cubic Zn₂LaCu in F4̄3m, cubic
functional: LAK
density of states within about 0.2 eV of the Fermi level: 0.431 states/eV per atom
mean Fermi velocity: 4.998 10⁵ m/s

A15 V₃Sn in Pm3̄n, cubic, (001)-plane biaxial strain: -0.5%
functional: hybrid DFT (HSE06)
density of states within about 0.2 eV of the Fermi level: 0.816 states/eV per atom
energy relative to the unstrained cell: 1.002 meV/atom
mean in-plane stress, positive in tension: -2.010 GPa

tetragonal HfInZn in P4/nmm, tetragonal
functional: OFR2
density of states within about 0.2 eV of the Fermi level: 0.549 states/eV per atom

triclinic Ag₂PdIrF₈ in P1̄, triclinic
functional: DFT (r2SCAN)
remark: without LO-TO splitting
highest zone-center phonon: 579 cm-1

Fe5Pd7 in P4/mmm, (113) surface
functional: DFT (r2SCAN)
surface energy: 1.7 J/m2

Mg4Bi3 in I-43d
functional: r2SCAN+rVV10
permittivity at 633 nm (ε1): 7.3
permittivity at 633 nm (ε2): 26

rhombohedral ordered In₀.₆Ga₀.₄Sb in R3m, rhombohedral
functional: PET-OMAD-S (machine-learned potential)
elastic constant C44: 19.65 GPa
Poisson's ratio (Hill average): 0.287
Vickers hardness (empirical estimate): 3.262 GPa
longitudinal speed of sound in a polycrystal: 3.583 km/s
transverse speed of sound in a polycrystal: 1.957 km/s
elastic Debye temperature: 204.3 K

triclinic IrP₃O₉ in P1̄, triclinic, electron trapped by its own lattice distortion
functional: DFT (r2SCAN)
trapping energy: 1.13 eV
level below conduction band: 2.56 eV
distortion energy: 1.43 eV
hopping barrier: 0.61 eV

famatinite Cu3SbS4 in I-42m
functional: HSE06 + spin-orbit coupling
undoped Seebeck coefficient (300 K): -246 μV/K
undoped Seebeck coefficient (600 K): -59 μV/K
undoped Seebeck coefficient (900 K): 1 μV/K

hexagonal ZnTe in P6₃mc, hexagonal, Te on the Zn site, Wyckoff position 2b at (1/3, 2/3, 0.75), growth conditions that minimize the defect formation energy
functional: r2SCAN+rVV10 with HSE06 band edges
remark: further charges may be stable
formation energy with Fermi level at valence band top (charge +2): 1.14 eV
formation energy with Fermi level at valence band top (charge +1): 1.31 eV
formation energy with Fermi level at valence band top (charge 0): 1.79 eV
formation energy with Fermi level at valence band top (charge -1): 3.29 eV
formation energy with Fermi level at valence band top (charge -2): 4.64 eV

cubic InAs(100)/tetragonal CdZnTe₂(001) [zincblende (100)], fit 4
functional: r2SCAN+rVV10 with HSE06 band edges
remark: not checked against measurements
valence offset (film less substrate): -0.10 eV
conduction offset (film less substrate): -1.34 eV

tetragonal LiRhGa₅ in P4/mmm, tetragonal
functional: DFT (r2SCAN)
colour CIELAB (L*): 85
colour CIELAB (a*): -3
colour CIELAB (b*): 5
colour CIELAB (C*): 5

hexagonal Cs₂W₃O₉(TeO₃) in P6₃, hexagonal
functional: RPBE
remark: it relaxed far from the starting structure
bulk modulus: 35 GPa

tetragonal Mg₂Rh₂PdZn₅ in P4/mbm, tetragonal
functional: DFT (r2SCAN)
resistivity times mean free path along worst axis: 19.3 ×10⁻¹⁶ Ω m²

HgCd2SeS2 in Cmc21
functional: r2SCAN+rVV10
calculated least direct gap with spin-orbit coupling: 0.78 eV

Pt8SeS7 in P1, +1.6% uniaxial strain along [010]
functional: hybrid DFT (HSE06)
longest distance from S to its first shell of neighbours: 2.379 Å
mean transverse strain: -0.531 %